First-principles data

When YRuO4 (space group P2/c, no. 13) is calculated with DFT (r2SCAN), the volumetric mass density is 5.84 g/cm3, the energy relative to competing phases is 23 meV atom⁻¹ and the cohesive energy is 5.91 eV per atom.
When CdZnTe2 (space group P-4m2, no. 115) (under uniaxial strain of +1% in the [110] direction) is calculated with hybrid DFT (HSE06), the unit-cell edge length a is 4.492 Å, the unit-cell parameter c is 6.366 Å, the volumetric mass density is 5.599 g/cm3, the mean nearest-neighbor separation is 2.719 Å, the smallest first-neighbour distance of cadmium is 2.825 Å and the distance from Cd to its farthest first-shell neighbor is 2.825 Å.
When CsK2CeF6 (space group R3, no. 146) is calculated with hybrid DFT (HSE06), the calculated direct gap Eg^dir is 3.80 eV.
When CsAgPbF6 (space group P312, no. 149) is calculated with r²SCAN+rVV10, the volume is 22 A^3/atom.
When Sc2Mn2Ge2C (space group C2/m, no. 12) is calculated with DFT (r2SCAN) (remark: metallic, and in good metals electrons carry most of the heat), the bulk-to-shear modulus ratio is 1.66, the longitudinal sound velocity is 5.79 km s⁻¹, the transverse acoustic velocity is 3.34 km s⁻¹, the average sound velocity is 3.71 km s⁻¹, the Debye temperature TD is 445 K and the κ_min is 1.1 W m-1 K-1.
We ran r²SCAN+U on BaMnV2O8 (space group C2/m, no. 12) and found that its elastic stiffness constant C11 is 78.7 GPa, its elastic stiffness constant C12 is 41.0 GPa, its elastic stiffness constant C13 is 24.4 GPa, its elastic stiffness constant C22 is 177 GPa, its elastic stiffness constant C23 is 57.0 GPa and its elastic stiffness constant C33 is 114 GPa.
When Na2TaBiO6 (space group R3, no. 146) (external pressure of 4 GPa) is calculated with DFT-LDA, the calculated Eg^dir is 1.997 eV.
We ran DFT (r2SCAN) on SrMg2Sn2 (space group P4/nmm) and found that its density of states at the Fermi energy is 0.18 per eV per atom.
When La2CoGeO6 (space group P21/c, no. 14) (at T = 300 K) is calculated with r²SCAN+U, the lattice thermal conductivity is 4.3 W m-1 K-1, the isotopically pure lattice thermal conductivity is 4.3 W m-1 K-1, the lattice thermal conductivity at a grain size of 100 nm is 3.0 W m-1 K-1, the lattice thermal diffusivity αL is 1.5 mm²/s, the heat capacity at constant volume (Cv) is 2.78 MJ/(m³ K) and the specific-heat-weighted anharmonic phonon linewidth in percent of frequency is 2.8.
When ScZr5Ga3 (space group P63/mcm) is calculated with DFT (r2SCAN), the elastic stiffness constant C11 is 182 GPa, the elastic stiffness constant C12 is 94.1 GPa, the elastic stiffness constant C13 is 51.2 GPa, the elastic stiffness constant C33 is 200 GPa and the elastic stiffness constant C44 is 61.1 GPa.
We ran hybrid DFT (HSE06) on LiScPu2O8 (space group Cmmm, no. 65) and found that its calculated direct gap Eg^dir is 2.37 eV.
When Ba2Ir2AlIn7 (space group P2/m) is calculated with DFT (PBEsol), the electronic DOS in a window of about ±0.4 eV centered on the Fermi energy is 0.342 states/eV per atom, the G_VRH is 34.26 GPa, the E_Hill is 86.48 GPa, the maximum zone-centre phonon frequency ω_max of the modelled cell is 430.7 cm-1, the BaIrIn4–BaIrAl4 mixing energy (Pmma endmembers as reference) is -32.98 meV atom⁻¹ and the Poisson's ratio νH in the Hill approximation is 0.262.
We ran DFT (r2SCAN) on Y5Ru2Rh (space group I4/mcm, no. 140) and found that its wavelength of the dip in reflectivity is 550 nm and its reflectivity at the bottom of the spectral dip is 53 %.
We ran a dielectric-dependent hybrid + spin-orbit coupling on LaAlxLu1−xO3 (x = 0.75)/Sr0.5Pb0.5Sn0.75Ge0.25O3, (001) orientation, at the in-plane lattice constant of SrTiO3 and found that its valence band offset of LaAl0.75Lu0.25O3 with respect to Sr0.5Pb0.5Sn0.75Ge0.25O3 is -0.244 eV, its calculated energy gap of LaAl0.75Lu0.25O3 is 6.04 eV and its calculated energy gap of Sr0.5Pb0.5Sn0.75Ge0.25O3 is 2.94 eV.
We ran HSE06 + spin-orbit coupling on electrons in SrZrWO6 (space group P-31c) (remark: The electrons are so heavy that they may hop rather than move in bands, which the calculation assumes) and found that its maximum PF/τ at 300 K is 5.6 ×10¹⁰ W/(m K² s), its maximum PF/τ at 600 K is 6.3 ×10¹⁰ W/(m K² s) and its maximum PF/τ at 900 K is 6.3 ×10¹⁰ W/(m K² s).
We ran DFT (r2SCAN) on Sr8Rh3Ag2 (space group Cmmm, no. 65) and found that its real permittivity ε′ at 633 nm is -6.4 and its imaginary permittivity ε″ at 633 nm is 12.